First-principles data

compound, system, theory, remark, site-to-site standard deviation of the vertical transition level (+2 → +3) relative to the valence band maximum [eV], site-to-site standard deviation of the vertical transition level (+1 → +2) relative to the valence band maximum [eV]
a-Y2O3, Ag in an interstitial position (Ag_i), DFT-HSE06, this method missed its lab check; a learned potential made the glass; often inside a band, 0.07, 0.22